Compound  Space group  System  Functional  Remark  Formation energy [eV atom⁻¹]  measured
monoclinic Os$_2$Yb$_3$O$_{10}$  C2/m  -  r2SCAN  -  -2.3  -
NbPt  Pmma  -  PBEsol  -  -0.7  -
orthorhombic AuZnKSe$_2$  Cmme  -  r2SCAN+rVV10  -  -0.8  -
trigonal W$_3$Ti$_3$C$_4$  P3m1  -  HSE06  -  -0.2  -
hexagonal PtScP  P-6m2  -  r2SCAN+SOC  -  -1.3  -
tetragonal Pd$_6$MnGe  P4/mmm  -  r2SCAN  -  -0.3  -
cubic Al$_2$RhIr  Fm-3m  -  RPA@r2SCAN  -  -1.1  -
monoclinic ScCuS$_2$  C2/m  -  r2SCAN  -  -1.5  -
hexagonal Pt$_3$Rh$_3$V$_2$  P-6m2  -  r2SCAN  -  -0.5  -
tetragonal Ge$_2$N  I-4  -  r2SCAN  -  0.1  -
Mg$_x$Cr$_{1-x}$S (x = 0.75)  Fm-3m  random solid solution  r2SCAN  -  -1.4  -
cubic CoMo$_4$Nb  F-43m  -  PBEsol  not the ground state  0.4  -
cubic GeTe  -  -  r2SCAN  -  0.0  GeTe (R3m): formation enthalpy -7.8 kcal/mol (298 K)
triclinic C$_{13}$H$_{18}$BrNO$_2$S  P-1  -  r2SCAN+rVV10  -  -0.2  -
rhombohedral ordered In$_{0.6}$Al$_{0.4}$As$_{0.4}$Sb$_{0.6}$  R3m  -  PBEsol  -  -0.1  -
rhombohedral Fe$_6$Mn$_2$N$_9$H  R3m  -  r2SCAN  -  -0.2  -
monoclinic Ti$_{12}$Zr$_6$PtPb$_{17}$O$_{54}$  Pm  -  r2SCAN  -  -2.6  -
monoclinic Al$_3$Au$_2$Mg$_2$  C2/m  -  r2SCAN  -  -0.4  -
hexagonal Pt$_6$ZrSi$_4$  P-6m2  -  r2SCAN+SOC  -  -0.8  -
hexagonal InOF  P6$_3$mc  -  r2SCAN+rVV10  -  -2.2  -
monoclinic SnSeS  P2$_1$/c  -  r2SCAN+rVV10  -  -0.4  -
hexagonal BeNaP  P-6m2  -  AM05  -  -0.4  -
rhombohedral Hg$_5$Be$_2$Te$_7$  R3m  -  PBEsol  -  -0.1  -
orthorhombic ordered RaSe$_{0.8}$S$_{0.2}$  Immm  -  r2SCAN+rVV10  -  -2.3  -
tetragonal Al$_2$Ni$_9$Mo  P4/mmm  -  MACE-MPA-0 (machine-learned potential)  -  -0.3  -
tetragonal CuPtY$_2$  P4/mmm  -  r2SCAN  -  -0.8  -
orthorhombic Ni$_5$YSb$_3$  Cmcm  -  r2SCAN  -  -0.4  -
tetragonal In$_3$Ru$_2$Mn  P4/mmm  -  PET-OMat-S (machine-learned potential)  -  0.1  -
monoclinic PdK$_2$S$_3$  C2/m  -  PBEsol  -  -0.7  -
cubic VHfF$_6$  Fm-3m  -  LDA  -  -3.5  -
V2Cr2C3  C2/m  -  r2SCAN  -  -0.3  -
K2PtP2  Cmcm  -  SCAN+rVV10  -  -0.7  -